r2SCAN predicts that intermetallic Y3Pt2Ga9 [Immm, orthorhombic] has a states at the Fermi level of 0.28 per eV per atom.